1. LaSnOTe2 (space group P4/nmm): r²SCAN+rVV10 La 5d contribution to N(E_F) in states per eV per La atom 0.019, La 4f contribution to N(E_F) in states per eV per La atom 0.006, Sn 5s contribution to N(E_F) in states per eV per Sn atom 0.15, Sn 5p contribution to N(E_F) in states per eV per Sn atom 0.14, O 2p contribution to N(E_F) in states per eV per O atom 0.018, Te 5s contribution to N(E_F) in states per eV per Te atom 0.009
2. CaIn2Bi3 (space group C2/c): r²SCAN+rVV10 Ca 3d contribution to N(E_F) in states per eV per Ca atom 0.24, In 5s contribution to N(E_F) in states per eV per In atom 0.14, In 5p contribution to N(E_F) in states per eV per In atom 0.23, Bi 6s contribution to N(E_F) in states per eV per Bi atom 0.031, Bi 6p contribution to N(E_F) in states per eV per Bi atom 0.48